Simulation summary

YAgO2 in P63/mmc was studied in hybrid DFT (HSE06), where its E_f equals -2.22 eV atom⁻¹.
Within DFT-PBE, Li4BO2I3 in P21 is found to have an E_f of -1.64 eV atom⁻¹.
Within DFT (r2SCAN), TcSb in P63/mmc is found to have an E_f of 0.09 eV atom⁻¹.
Within r²SCAN+D4, FeOCl-type TiNBr is found to have an E_f of -1.65 eV atom⁻¹.
Li4Cd5V8O27 in P3 was studied in DFT (r2SCAN), where its E_f equals -2.16 eV atom⁻¹.
Ti2MoSi2 in P4/mbm was studied in DFT (r2SCAN), where its E_f equals -0.75 eV atom⁻¹.
MnIrZn in I4mm was studied in DFT (r2SCAN), where its E_f equals -0.33 eV atom⁻¹.
CePt3 in Pm-3m was studied in DFT-PBE, where its E_f equals -0.96 eV atom⁻¹.
Within DFT (r2SCAN), AlBO3 in C2/c is found to have an E_f of -2.90 eV atom⁻¹.
Within DFT (r2SCAN), MgGa3 in I4/mmm is found to have an E_f of -0.03 eV atom⁻¹.
Mo3Ag in P4/mmm was studied in DFT (LDA), where its E_f equals 0.38 eV atom⁻¹.
Within DFT (r2SCAN), Pd2Cu3Zn4In in R3m is found to have an E_f of -0.25 eV atom⁻¹.
Within PET-OMat-S (machine-learned potential), LiMg14Hf in Amm2 is found to have an E_f of 0.05 eV atom⁻¹.
Within DFT (r2SCAN), CoPtO4 in Fdd2 is found to have an E_f of -0.85 eV atom⁻¹.
Within DFT (r2SCAN), Li4Be2AlGe in P-6m2 is found to have an E_f of -0.09 eV atom⁻¹.
LiBePO4 in I-4 was studied in r²SCAN0, where its E_f equals -2.74 eV atom⁻¹.
AuPbSb in P63mc was studied in r²SCAN+rVV10, where its E_f equals -0.07 eV atom⁻¹.
Within DFT (r2SCAN), BaB2Se6 in Cmce is found to have an E_f of -0.70 eV atom⁻¹.
Ga3PN2 in I-4m2 was studied in DFT (LDA) (remark: doubtful: it includes the strain energy of another functional's geometry), where its E_f equals -0.41 eV atom⁻¹.
BaNi2GeP in P4/nmm was studied in DFT (r2SCAN), where its E_f equals -0.67 eV atom⁻¹.
Cs2CrI4Br in I4mm was studied in r²SCAN+U, where its E_f equals -1.22 eV atom⁻¹.
Within DFT-PBE, Y3RuAl3Ge2 in P-62m is found to have an E_f of -0.80 eV atom⁻¹.
Within DFT (r2SCAN), CsAlSi2O6 in C2221 is found to have an E_f of -3.03 eV atom⁻¹.
Within DFT (r2SCAN), BaCu2Ga in R-3m is found to have an E_f of -0.25 eV atom⁻¹.